First-principles data

At the r2SCAN+rVV10 level, Sn2GeS4 (space group #14) shows a bulk modulus of 22 GPa.
At the DFT-r2SCAN level, Zr2NiGe (space group #11) shows a bulk modulus of 140 GPa.